With HSE, we obtain for Ba4 Cd3 Sn4 Zn1 (Imm2) a volume of the unit cell (24 atoms) of 814.6 Å³ and a volume per atom of 33.94 Å³.